First-principles data

tugtupite (Na4BeAlSi4O12Cl) by r2SCAN => elastic modulus c11 97.9 GPa, elastic modulus c12 39.1 GPa, elastic modulus c13 44.4 GPa, elastic modulus c33 105 GPa, elastic modulus c44 44.4 GPa, elastic modulus c66 38.1 GPa
Ge2P2S6 (space group No. 14) by r2SCAN => elastic modulus c11 80.2 GPa, elastic modulus c12 12.3 GPa, elastic modulus c13 12.2 GPa, elastic modulus c22 19.0 GPa, elastic modulus c23 14.9 GPa, elastic modulus c33 26.9 GPa
SrLaAu3 (space group Cmcm) by r2SCAN => elastic modulus c44 18.1 GPa, elastic modulus c55 28.3 GPa, elastic modulus c66 15.5 GPa
Zr4Cu3Au (space group No. 25) by r2SCAN (remark: elastically unstable) => elastic modulus c44 62.3 GPa, elastic modulus c66 56.0 GPa
Cs2SiAs2 (space group Ibam) by r²SCAN+rVV10 => elastic modulus c11 30.7 GPa, elastic modulus c12 12.2 GPa, elastic modulus c13 8.6 GPa, elastic modulus c22 38.5 GPa, elastic modulus c23 5.0 GPa, elastic modulus c33 76.9 GPa
Ba2MgAl (space group No. 63) by r2SCAN => elastic modulus c44 20.2 GPa, elastic modulus c55 8.2 GPa, elastic modulus c66 10.5 GPa
La2PdPt2 (space group No. 71) by r2SCAN => elastic modulus c11 120 GPa, elastic modulus c12 79.4 GPa, elastic modulus c13 84.2 GPa, elastic modulus c22 136 GPa, elastic modulus c23 76.8 GPa, elastic modulus c33 157 GPa
K4Ti3S14 (space group No. 15) by r2SCAN => elastic modulus c46 -0.6 GPa
Sr3OTe2 (space group C2/c) by r²SCAN+rVV10 => elastic modulus c44 24.3 GPa, elastic modulus c55 22.2 GPa, elastic modulus c66 14.0 GPa, elastic modulus c15 -3.6 GPa, elastic modulus c25 1.5 GPa, elastic modulus c35 -1.3 GPa
CaLa3Pd4 (space group No. 229) by r2SCAN => elastic modulus c11 109 GPa, elastic modulus c12 52.9 GPa, elastic modulus c44 16.3 GPa
Mg3MnO4 (space group No. 65) by r²SCAN+U => elastic modulus c44 129 GPa, elastic modulus c55 90.0 GPa, elastic modulus c66 131 GPa
NbRuP (space group No. 62) by r2SCAN => elastic modulus c11 405 GPa, elastic modulus c12 209 GPa, elastic modulus c13 166 GPa, elastic modulus c22 388 GPa, elastic modulus c23 194 GPa, elastic modulus c33 480 GPa